Simulation summary

Crystal & Space group & System & experimental value & Theory & Least direct gap by G0W0 from r2SCAN [eV] & Excess of the least direct gap over the band gap by G0W0 from r2SCAN [eV] \\
\hline
monoclinic K$_{2}$TiO$_{2}$(O$_{2}$) & C2/c & start: r²SCAN & - & G₀W₀@r2SCAN & 6.10 & 0.07 \\
NaInO2 & R-3m & - & band gap = 3.9 eV (powder) & G₀W₀@r2SCAN & 4.32 & 0.08 \\